First-principles data

formula & space group & method & result \\
\hline
B₄As₃Sb & Cm & GGA-PBEsol & cell volume 234.6 Å³; number of formula units Z 2; volume per atom 14.66 Å³ \\
SnTiCd₂O₆ & R3 & LDA & unit cell volume (hexagonal axes) 357.9 Å³; number of formula units Z 3 \\
Ni₂CoFe₃P₃ & Amm2 & PET-OMat-S (machine-learned potential) & unit cell volume 198.1 Å³; number of formula units Z 2; volume per atom 11.01 Å³ \\
InGaO₃ & R3c & revPBE & cell volume V (hexagonal axes, Z = 6) 351.9 Å³ \\
Sn₃GeO₈ & Pmmm & PET-OMat-S (machine-learned potential) & volume of the conventional unit cell 143.4 Å³; number of formula units Z 1; volume per atom 11.95 Å³ \\
MnMg₃O₄ & Cmmm & HSE & unit-cell volume 155.3 Å³; number of formula units Z 2 \\
C₁₆H₂₄Cl₂N₂O₄ & P-1 & r2SCAN+D3(BJ) & volume of the conventional unit cell (48 atoms) 406.0 Å³ \\
WGeO₄ & P2/c & PET-OMat-S (machine-learned potential) & cell volume V 174.0 Å³; number of formula units Z 2 \\
Mo₂LaSiGeC & P4mm & PET-OMat-S (machine-learned potential) & cell volume 100.7 Å³; number of atoms in the cell 6 \\
NaMgPO₄·H₂O & Pmn2₁ & r²SCAN & unit cell volume 200.4 Å³; number of atoms in the cell 20; volume per atom 10.02 Å³ \\
Cd₇Ti₂B₂ & P-6m2 & r²SCAN & cell volume V (11 atoms) 191.7 Å³ \\
Co₁₁Er₃C₄ & P6/mmm & GGA-PBE & unit-cell volume 205.0 Å³; number of atoms in the cell 18; volume per atom 11.39 Å³ \\
AlInTe₃ & Cmc2₁ & rVV10 & volume of the conventional unit cell 672.2 Å³; number of atoms in the cell 20; volume per atom 33.61 Å³ \\
SbSeCl & C2/m & MACE-MPA-0+D3(BJ) (machine-learned potential) & unit-cell volume 344.6 Å³; number of atoms in the cell 12 \\
Hf3C2N & I4/mmm & r²SCAN & cell volume V (12 atoms) 145.5 Å³ \\
chalcopyrite BeSiAs2 & I-42d & GGA-PBE & unit cell volume 309.7 Å³; number of formula units Z 4 \\
Ca4ZnCu5Sn2 & Amm2 & PET-OMAD-S (machine-learned potential) & unit cell volume (Z = 2) 452.3 Å³ \\
GeSi₃C₄ & Pmm2 & rev-vdW-DF2 & unit-cell volume 90.87 Å³; number of formula units Z 1 \\
Hg₃MgO₄ & P-43m & GGA-PBEsol & unit-cell volume (8 atoms) 127.3 Å³ \\
K3Na2Cl5 & Immm & GGA-PBE & volume of the unit cell 577.4 Å³; number of formula units Z 2 \\
Al₅Mo & P321 & PET-OMAD-S (machine-learned potential) & unit cell volume (Z = 10) 909.1 Å³; volume per atom 15.15 Å³ \\
RhMn₃N antiperovskite & - & r²SCAN & unit cell volume (Z = 1) 60.55 Å³ \\
EuSrSe₄ & P4/nbm & r²SCAN & volume of the unit cell (Z = 2) 323.9 Å³; volume per atom 26.99 Å³ \\
chalcocyanite (cupric sulfate) & - & optB86b-vdW & volume of the conventional unit cell (24 atoms) 274.8 Å³ \\
layered perovskite distrontium titanate & - & r²SCAN & volume of the conventional unit cell (14 atoms) 191.3 Å³ \\
VMg₂Se₄F & C2/m & r2SCAN+rVV10 & unit cell volume 644.2 Å³; number of atoms in the cell 32 \\
hexagonal close-packed elemental sodium & - & LDA & unit cell volume 66.59 Å³; number of atoms in the cell 2; volume per atom 33.29 Å³ \\
chalcopyrite ZnGeSb₂ & - & r2SCAN+D4 & cell volume 449.8 Å³; number of atoms in the cell 16 \\
NaLiSeO4 & I-4 & HSE & cell volume 210.6 Å³; number of formula units Z 2 \\
RhMgBa₃O₆ & R-3c & r²SCAN & cell volume (hexagonal axes) 1007 Å³; number of formula units Z 6 \\
Al4AsSb3 & P3m1 & LDA & unit-cell volume 214.6 Å³; number of formula units Z 1; volume per atom 26.82 Å³ \\
Al₅P₃AsSb & R3m & HSE & volume of the conventional unit cell (hexagonal axes, 30 atoms) 677.8 Å³ \\